DFT results

DFT-PBE predicts that monoclinic GeSi2O6 (space group C2/c) has a unit cell volume of 504.7 Å³ and a number of atoms in the cell of 36. DFT-PBEsol predicts that SrAl2ZrO6 (space group P4/mmm) has a unit cell volume (Z = 1) of 100.6 Å³. DFT-PBEsol predicts that monoclinic ordered ZrS1.25Se0.75 (space group Cm) has a unit cell volume of 566.4 Å³ and a number of atoms in the cell of 24. PBE+D3 gives sphalerite zinc telluride a unit cell volume of 230.9 Å³ and a number of atoms in the cell of 8. DFT-r2SCAN predicts that CO2 (space group P42/mnm) has a unit cell volume of 88.38 Å³ and a number of formula units Z of 2. DFT-r2SCAN gives NaLuMnSc2F12 (space group P1) a unit cell volume of 190.9 Å³ and a number of formula units Z of 1. PET-MAD-S 1.6 (machine-learned potential) predicts that Nb2TaC3 (space group Immm) has a unit cell volume of 135.3 Å³, a number of formula units Z of 2 and a volume per atom of 11.27 Å³. BEEF-vdW gives Sc2InYN4 (space group P4mm) a unit cell volume (Z = 1) of 103.1 Å³. DFT-PBEsol predicts that orthorhombic Sn2Pb2SSe2Te (space group Pmm2) has a unit cell volume of 228.5 Å³ and a number of formula units Z of 1. optB88-vdW predicts that LaYNb2O8 (space group I-4) has a unit cell volume (24 atoms) of 321.6 Å³. DFT-PBE predicts that LaNi2Ge2 (space group I4/mmm) has a unit cell volume (10 atoms) of 179.0 Å³. DFT-r2SCAN predicts that monoclinic Ni3GaSn5 (space group C2/m) has a unit cell volume (36 atoms) of 755.6 Å³. r²SCAN+SOC predicts that Ti2MoAl2 (space group C2/m) has a unit cell volume of 158.9 Å³ and a number of formula units Z of 2. DFT-PBEsol gives cubic strontium lutetium oxide (space group Fd-3m) a unit cell volume of 873.4 Å³, a number of formula units Z of 8 and a volume per atom of 15.60 Å³. DFT-PBE gives orthorhombic Mg2PtCuIn2 (space group Fdd2) a unit cell volume (Z = 8) of 936.0 Å³. DFT (LDA) predicts that fluorite calcium difluoride has a unit cell volume (Z = 4) of 151.0 Å³. DFT-r2SCAN predicts that orthorhombic NaAu3ZrTe4 (space group Imm2) has a unit cell volume of 1108 Å³ and a number of atoms in the cell of 36. r²SCAN+U gives Mn2FeCrO6 (space group Ibca) a unit cell volume of 832.0 Å³, a number of atoms in the cell of 80 and a volume per atom of 10.40 Å³. DFT-r2SCAN gives orthorhombic In5Sb3Se3 (space group Pmm2) a unit cell volume (Z = 1) of 377.2 Å³. DFT-r2SCAN gives VRh (space group Cmmm) a unit cell volume of 107.4 Å³ and a number of formula units Z of 4. r²SCAN+rVV10 predicts that Li2Te (space group Pnma) has a unit cell volume (Z = 4) of 254.3 Å³. r²SCAN+rVV10 predicts that orthorhombic PdVTe2 (space group Pmna) has a unit cell volume (16 atoms) of 377.3 Å³ and a volume per atom of 23.58 Å³. DFT-PBEsol gives orthorhombic Co2Ni3Si10 (space group Immm) a unit cell volume (30 atoms) of 380.7 Å³. DFT-r2SCAN gives monoclinic Y3Ni2Sn4 (space group C2/m) a unit cell volume (18 atoms) of 406.8 Å³ and a volume per atom of 22.60 Å³. DFT-PBEsol predicts that RbNaLi2Se2 (space group P4mm) has a unit cell volume of 143.6 Å³ and a number of atoms in the cell of 6. DFT-r2SCAN gives tetragonal BeAl2SiN4 (space group I-4) a unit cell volume of 149.8 Å³, a number of formula units Z of 2 and a volume per atom of 9.360 Å³. r²SCAN+rVV10 predicts that trigonal Cs2ScZr5N8 (space group P-3m1) has a unit cell volume of 231.8 Å³, a number of atoms in the cell of 16 and a volume per atom of 14.49 Å³. r²SCAN+rVV10 gives monoclinic Na2Pb3PuSe6 (space group C2/m) a unit cell volume of 653.5 Å³ and a number of formula units Z of 2. r²SCAN+U predicts that monoclinic VB2O4 (space group C2/c) has a unit cell volume (28 atoms) of 224.6 Å³. HISS gives trigonal SrCa3Cu4 (space group P3m1) a unit cell volume of 231.8 Å³ and a number of formula units Z of 1. rVV10 gives epsilon-indium(II) selenide a unit cell volume (8 atoms) of 246.4 Å³. DFT-r2SCAN predicts that rhombohedral Pb5S3Te2 (space group R-3m) has a unit cell volume (hexagonal axes) of 891.3 Å³, a number of formula units Z of 3 and a volume per atom of 29.71 Å³.